Compound	Space group	System	Method	Remark	Result
Cd4HgSSeTe3	Cm, monoclinic	-	DFT-HSE06	-	theoretical band gap E_g 0.8 eV
La10S19	P42/n	-	DFT-r2SCAN	without LO-TO splitting	highest phonon wavenumber at q = 0 (without LO–TO splitting) 415 cm^-1
LaMn2O6Sr	Imm2, orthorhombic	-	r2SCAN+U	-	ΔH_f -2.8 eV/atom
Ag2Ba3P4Zn2	P-3m1, trigonal	-	r2SCAN+SOC	The undoped crystal's own electrons and holes change the coefficient by 10 μV/K or more up to 10²⁰ per cm³ at 300 K, up to 10²⁰ at 600 K and up to 10²⁰ at 900 K, and the second set's often at heavier doping and lower temperature too. Those values hang on the overlap, and on giving electrons and holes the same relaxation time. r2SCAN can close a real gap	intrinsic σ/τ along the a axis at 600 K 22 ×10¹⁸ per Ω m s; intrinsic σ/τ along the a axis at 900 K 26 ×10¹⁸ per Ω m s
luzonite-type AlAs4Ga3	-	hole transport	r2SCAN+SOC	-	S at carrier concentration 1e+18 cm⁻³ and T = 600 K 569 μV K⁻¹; S at carrier concentration 1e+19 cm⁻³ and T = 600 K 373 μV K⁻¹; S at carrier concentration 1e+20 cm⁻³ and T = 600 K 195 μV K⁻¹; S at carrier concentration 1e+21 cm⁻³ and T = 600 K 79 μV K⁻¹
InAlPAs	Pmm2	(100) surface, 10.2 Å film	DFT-PBEsol	-	conduction band minimum below the vacuum level 4.4 eV
heidornite (B5Ca3ClH2Na2O18S2)	-	Ca vacancy (V_{Ca}), Wyckoff position 4e at (0, 0.39, 0.25)	DD-RSH-CAM	-	(2+/+) defect level above the top of the valence band 1.40 eV; (2+/+) defect level below the bottom of the conduction band 8.64 eV; (+/−) defect level above the top of the valence band 2.55 eV; (+/−) defect level below the bottom of the conduction band 7.49 eV; (−/2−) defect level above the top of the valence band 3.16 eV; (−/2−) defect level below the bottom of the conduction band 6.88 eV
CaF2-type Al2Pt	-	ε_[111] = +2.4%, uniaxial	MEAM (force field)	-	E_strained − E_unstrained 6.696 meV atom⁻¹; σ (uniaxial, tension positive) 4.871 GPa